Calculated properties

crystal; space group; theory; remark; net moment per formula unit [μB]
BSb; F-43m; HSE06; -; 0.00
RhCoNi2Ag2; Cm; PBEsol; another spin order may be lower; 3.57
Ce3Ni2B2N3; I4/mmm; r2SCAN; -; 1.83
SnMo6Se8; R-3; r2SCAN; -; 0.00
WCrSi2C4; P3m1; r2SCAN; another spin order may be lower; 2.30
GeIr2O7; Pnma; r2SCAN+rVV10; the magnetic order is undecided; 0.48
V4Mo2O13; C2/m; r2SCAN+U; -; 6.00
Hf2Ta4C5; R-3m; r2SCAN; -; 0.00
CoPtF6; R-3; r2SCAN+U; -; 3.00
Co3Al; Pm-3m; HSE06; -; 4.73
Li2CoFeO4; P2/m; r2SCAN+U; -; 0.00
GdLu2ScAl4; P4/mmm; r2SCAN; -; 7.2
Fe3Ni4Ga; I4/mmm; r2SCAN; -; 11.18
MoNiP2; P63/mmc; r2SCAN; -; 0.00
Sr4Ni3O10; P21/c; r2SCAN; -; 0.00
In6Ga4Te25; C2/m; r2SCAN+rVV10; -; 0.00
manganese dioxide; P-31m; r2SCAN; -; 0.00
Tl2PbUBr8; P-1; r2SCAN+U; -; 2.00
Pb2Sc8N7; P63/mmc; r2SCAN+rVV10; -; 0.00
CaSn2Cl6; R-3m; r2SCAN+rVV10; -; 0.00
U2BiSb; R-3m; r2SCAN+rVV10; the magnetic order is undecided; 0.00
NiFe; C2/m; LDA; -; 3.13
ScBi3; R-3m; r2SCAN+rVV10; -; 0.00
Fe2Pt5Al; Pbam; r2SCAN; -; 0.00
CsMn2F6; P41212; r2SCAN+rVV10; -; 9.0
Sc4TeS2; Cmcm; r2SCAN+rVV10; -; 0.00
TlLuSe2; R-3m; HSE06+D3; -; 0.00
triiron aluminide; Fm-3m; LDA (VWN); -; 5.42
Hf2Zr2Os2PdPtSb4; Pmm2; r2SCAN; -; 0.00
Na8OF3; R-3m; PBE; -; 0.00
MnCrF6; R-3; HSE06; other calculations of this phase find no net moment; 7.00
Eu3O2S; P-3m1; HSEsol; another spin order may be lower; 21.00